Crystal  Space group  Case  Theory  Remark  Result
(0001) trigonal Li3HoSb2 surface  P-3m1  a half layer of Li termination above Li and Sb  r2SCAN meta-GGA  -  tensile surface stress averaged over directions 0.0 N/m
Ga on BeTe(001)  -  -  r²SCAN with HSE06 band edges  this method failed a lab check: a barrier's change between two contacts on one III–V crystal; this method failed a lab check: a barrier's change between two nitrides or other such compounds on Si or Ge  electron barrier 1.64 eV; hole barrier 0.77 eV